First-principles data

According to PET-OMat-S (machine-learned potential), orthorhombic ordered In0.5Ga0.5As0.5P0.5 [#26] has a unit cell volume (8 atoms) of 200.0 Å³ and a volume per atom of 25.00 Å³. According to r2SCAN meta-GGA, monoclinic Au3Rb2Sb4 [#12] has a unit-cell volume of 612.2 Å³ and a number of atoms in the cell of 18. According to r2SCAN meta-GGA, orthorhombic Sn3PtCa4 [#25] has a unit-cell volume (8 atoms) of 231.0 Å³ and a volume per atom of 28.87 Å³. At the GGA-PBEsol level, monoclinic Nb5TiN3 [#8] shows a unit-cell volume (18 atoms) of 233.5 Å³. At the GGA-PBEsol level, orthorhombic AuPt2Ca3 [#65] shows a volume of the conventional unit cell of 253.2 Å³, a number of formula units Z of 2 and a volume per atom of 21.10 Å³. According to r2SCAN meta-GGA, orthorhombic Nb2CaO4 [#51] has a volume of the conventional unit cell of 174.9 Å³ and a number of formula units Z of 2. At the HSE06+D3 level, orthorhombic thallium titanyl phosphate [#33] (remark: D3 may have made this false) shows a unit-cell volume of 894.1 Å³, a number of formula units Z of 8 and a volume per atom of 13.97 Å³. According to HSE06 hybrid DFT, trigonal ordered Mg0.5Zn0.5RhGa [#164] has a conventional cell volume of 86.65 Å³ and a number of atoms in the cell of 6.